| compound | space group | case | functional | remark | result |
|---|---|---|---|---|---|
| triclinic Nb$_{13}$In$_{2}$ | P$\bar{1}$ | - | r2SCAN meta-GGA | - | electric field gradient V$_{zz}$ at In 7.06 ×10²¹ V/m²; η of the EFG at In 0.25; In quadrupolar coupling constant C$_{Q}$ (absolute value) 132 MHz; highest nuclear quadrupole resonance frequency of indium 21.8 MHz |
| scrutinyite-type SnO$_{2}$ | - | O-site N | r2SCAN with HSE06 band edges | - | spectral width of the emission at T = 300 K (h⁺ capture, initial q = -1) 0.61 eV |
| Hf2Ni9As | P4/mmm | - | r2SCAN meta-GGA | - | Hf-5d N(E$_{F}$) per eV per Hf atom 0.093; Ni-3d N(E$_{F}$) per eV per Ni atom 0.31; As-4s N(E$_{F}$) per eV per As atom 0.017; As-4p N(E$_{F}$) per eV per As atom 0.60 |
| IrSbAs | P21/c | - | HSE06 + spin-orbit coupling | - | intrinsic thermopower along the most conductive direction at 600 K 636 uV/K; intrinsic thermopower along the most conductive direction at 900 K 443 uV/K; 600 K undoped thermopower along the axis of second-highest σ 416 uV/K; 900 K undoped thermopower along the axis of second-highest σ 311 uV/K; Seebeck coefficient S of the undoped material at 900 K along the principal axis of lowest conductivity -58 uV/K |
| tetragonal CoCu$_{2}$Al$_{3}$ | P4/mmm | - | r2SCAN meta-GGA | metallic, and in good metals electrons carry most of the heat | B/G ratio 1.79; longitudinal sound velocity 6.64 km s⁻¹; shear wave velocity 3.76 km s⁻¹; v$_{m}$ 4.18 km s⁻¹; Debye temperature T$_{D}$ 538 K; minimum phonon thermal conductivity 1.5 W/mK |
| tetragonal SrLaAlO$_{4}$ | I4mm | electrons in the conduction band | HSE06 + spin-orbit coupling | - | Seebeck coefficient (1e+18 cm⁻³ doping, 900 K) -572 uV/K; Seebeck coefficient (1e+19 cm⁻³ doping, 900 K) -374 uV/K; Seebeck coefficient (1e+20 cm⁻³ doping, 900 K) -187 uV/K; Seebeck coefficient (1e+21 cm⁻³ doping, 900 K) -58 uV/K |
| BaBi(BF4)F6 | Pnma | - | r2SCAN meta-GGA | - | E$_{hull}$ 0.0 meV atom⁻¹; crystal binding energy relative to isolated atoms 4.42 eV/atom; density 4.22 g/cm³; formation energy with SOC -2.894 eV/atom |
| monoclinic Na$_{2}$YInO$_{4}$ | P2/m | - | r2SCAN meta-GGA | - | In–O nearest-neighbor distance 2.23 angstrom; Y–O nearest-neighbor distance 2.26 angstrom; Na–O nearest-neighbor distance 2.43 angstrom |